Computed values

According to DFT-HSE06, the P_Si-V_Si associate in 4H-carborundum (remark: P_Si–v_Si can rearrange into a lower defect; shallow levels aren't counted) has a most negative stable charge state of -3 e. At the DFT-HSE06 level, the Ca_Ga-P_N associate in gallium(III) nitride (remark: Ca_Ga–P_N can rearrange into a lower defect; shallow levels aren't counted) shows a most negative stable charge state of -1 e. According to DFT-HSE06, the Mg_Si-Zr_Si associate in α-quartz silicon dioxide (space group P3221) (remark: shallow levels aren't counted) has a most negative stable charge state of -2 e. At the DFT-HSE06 level, Al on Hf's site next to Y on Zr's site in HfZrO4 (space group Pc) (an ordered alloy) (remark: shallow levels aren't counted) shows a most negative stable charge state of -2 e.